First-principles data

Calculations on omega-titanium with r²SCAN yield a unit cell volume of 51.04 Å³ and a number of atoms in the cell of 3.

With GGA-PBE, we obtain for trigonal In<sub>3</sub>SbAs<sub>2</sub> (space group P3m1) a unit cell volume of 191.3 Å³ and a number of atoms in the cell of 6.

With PET-OMat-S (machine-learned potential), we obtain for cubic OsRhAl<sub>2</sub> intermetallic (space group Fm-3m) a unit cell volume (Z = 4) of 217.9 Å³.

Calculations on W2Te2SeS (space group P-1) with r2SCAN+rVV10 yield a unit cell volume of 278.8 Å³ and a number of atoms in the cell of 12.

With HSE, we obtain for PtRhSi (space group F-43m) a unit cell volume (12 atoms) of 175.4 Å³.

With r²SCAN, we obtain for LiTa5O13 (space group Pc) a unit cell volume of 444.6 Å³, a number of formula units Z of 2 and a volume per atom of 11.70 Å³.

With rigid-ion Morse (force field), we obtain for quartz (silicon(IV) oxide) (space group P3<sub>2</sub>21) a unit cell volume of 114.1 Å³ and a number of formula units Z of 3.

With N12, we obtain for MgZnSi2Sb4 (space group I-4) a unit cell volume of 450.7 Å³, a number of formula units Z of 2 and a volume per atom of 28.17 Å³.

Calculations on monoclinic Cs<sub>8</sub>KYZr<sub>3</sub>As<sub>8</sub> (space group C2) with r²SCAN yield a unit cell volume of 1685 Å³ and a number of atoms in the cell of 42.

With r²SCAN, we obtain for defect chalcopyrite cadmium selenogallate a unit cell volume of 365.4 Å³, a number of atoms in the cell of 14 and a volume per atom of 26.10 Å³.

With DFT-LDA, we obtain for cubic zinc lead selenide (Zn<sub>3</sub>PbSe<sub>4</sub>) (space group Pm-3m) a unit cell volume of 162.4 Å³ and a number of atoms in the cell of 8.

Calculations on monoclinic SnSiGe<sub>2</sub> (space group Cm) with GGA-PBEsol yield a unit cell volume of 588.4 Å³, a number of formula units Z of 6 and a volume per atom of 24.52 Å³.

Calculations on tetragonal Ca<sub>2</sub>ZnGa<sub>7</sub> intermetallic (space group P-4m2) with r²SCAN yield a unit cell volume of 194.8 Å³ and a number of atoms in the cell of 10.

Calculations on triclinic Co<sub>2</sub>Pt<sub>3</sub>NiCu<sub>2</sub> intermetallic (space group P-1) with GGA-PBEsol yield a unit cell volume (Z = 1) of 100.8 Å³.

With HSEsol, we obtain for triclinic AgBiCu<sub>15</sub>Ga<sub>8</sub>Al<sub>7</sub>Te<sub>32</sub> (space group P1) a unit cell volume of 1738 Å³, a number of atoms in the cell of 64 and a volume per atom of 27.16 Å³.

Calculations on rhombohedral EuMg(CO<sub>3</sub>)<sub>2</sub> (space group R-3c) with r²SCAN yield a unit cell volume (hexagonal axes) of 685.2 Å³, a number of formula units Z of 6 and a volume per atom of 11.42 Å³.

Calculations on tetragonal Ti<sub>4</sub>CoAg intermetallic (space group P4/mmm) with SevenNet-l3i5 (machine-learned potential) yield a unit cell volume of 95.28 Å³ and a number of formula units Z of 1.

With PET-MAD-S 1.6 (machine-learned potential), we obtain for tetragonal titanium tungsten oxide (TiWO<sub>5</sub>) (space group I4mm) a unit cell volume of 241.0 Å³ and a number of formula units Z of 2.

With r²SCAN, we obtain for γ-CuTi-type ZrAg a unit cell volume (Z = 2) of 80.00 Å³.

Calculations on Fe7Al (space group I4/mmm) with MACE-MPA-0 (machine-learned potential) yield a unit cell volume of 190.9 Å³ and a number of atoms in the cell of 16.

Calculations on orthorhombic ordered ZrTeI<sub>0.5</sub>Br<sub>0.5</sub> (space group Pmn2<sub>1</sub>) with r2SCAN+rVV10 yield a unit cell volume (24 atoms) of 740.4 Å³.

With r2SCAN+rVV10, we obtain for rhombohedral NaSbTeS (space group R3m) a unit cell volume (hexagonal axes, Z = 3) of 319.1 Å³.

Calculations on triclinic Ag<sub>4</sub>GaIr<sub>3</sub>(SO<sub>4</sub>)<sub>8</sub> (space group P-1) with r2SCANh yield a unit cell volume of 600.0 Å³ and a number of formula units Z of 1.

Calculations on B2 NiGa (space group Pm-3m) with SevenNet-0 (machine-learned potential) yield a unit cell volume of 24.74 Å³, a number of formula units Z of 1 and a volume per atom of 12.37 Å³.